Simulation summary

SrCu₄In (F-43m, no. 216) was studied in r2SCAN, where its cell volume equals 397.2 Å³ and its number of atoms in the cell equals 24.
BaAu₄Al₄ (P4₂/nmc, no. 137) was studied in r2SCAN, where its cell volume V (Z = 2) equals 367.7 Å³.
Within r2SCAN, LiHgPO₄ (P-42₁m, no. 113) is found to have a unit-cell volume of 171.5 Å³, a number of formula units Z of 2 and a volume per atom of 12.25 Å³.
Within r2SCAN, ilmenite-type CuVO₃ (R-3, no. 148) is found to have a volume of the conventional unit cell (hexagonal axes, 30 atoms) of 295.8 Å³.